{"formula": "La2RuIr3Ge4", "sg": "P-4m2", "xc": "r2SCAN", "ħω_p (intraband, unscreened) [eV]": 3.72, "lowest principal unscreened plasma frequency [eV]": 1.72, "lowest volume plasmon energy E_p [eV]": 16.22, "percentage of solar radiation absorbed by an opaque slab [%]": 45, "T_vis of a 10 nm film [%]": 26, "spectral width of the indefinite-permittivity range [eV]": 0.08}
{"formula": "Ca2O4Si", "sg": "No. 5", "xc": "r2SCAN", "electron effective mass m_e* along the b direction [m₀]": 0.48, "electron effective mass along an axis tilted 4 degrees from [10−1] [m₀]": 0.49, "electron effective mass along an axis tilted 16 degrees from [101] [m₀]": 0.53}
{"formula": "Bi2O10Te2W", "sg": "No. 15", "case": "Er incorporated on the Bi sublattice", "xc": "r²SCAN+rVV10 with HSE06 band edges", "number of unpaired electrons outside 4f shells in charge state +1": 1, "number of unpaired electrons outside 4f shells in charge state 0": 0.00}
{"formula": "BaF5Mo", "sg": "No. 15", "xc": "r²SCAN+U", "remark": "without LO-TO splitting", "ω_max(Γ) [cm⁻¹]": 557}